First-principles data

According to r2SCAN, orthorhombic Mn2SbTe (No. 62) has a total spin moment per formula unit of 0.00 μB.
According to r2SCAN, CrNi9In2 (P4/mmm) has a net magnetic moment of 0.31 μB/formula unit.
At the r²SCAN+rVV10 level, orthorhombic copper gallium oxide (CuGaO2) (No. 33) shows a magnetic moment per formula unit of 0.00 μB.
According to r2SCAN, hexagonal Pt6TaZr (No. 194) has a net magnetic moment of 0.00 μB/formula unit.
According to PBEsol+SOC, trigonal BiCr2Te6 (No. 162) (remark: another spin order may be lower) has a net magnetic moment per formula unit of 4.55 μB.
According to HSE06, monoclinic molybdenum triiodide (MoI3) (No. 12) has a net magnetic moment per formula unit of 0.00 μB.
At the r2SCAN level, monoclinic K3O4Sb (No. 13) shows a total magnetic moment of 0.00 μB/formula unit.
According to PBEsol+SOC, Co9ZnGa2 (P4/mmm) (remark: another spin order may be lower) has a net magnetic moment per formula unit of 12.47 μB.